Formula & Space group & Functional & Self-trapped electron level depth [eV] & Stabilization energy due to electron self-trapping [eV] \\
\hline
Ba$_{2}$BiAlO$_{6}$ & R$\bar{3}$m & r²SCAN & 1.19 & 0.27 \\
NaTi2(PO4)3 & R-3c & r²SCAN & 1.64 & 0.74 \\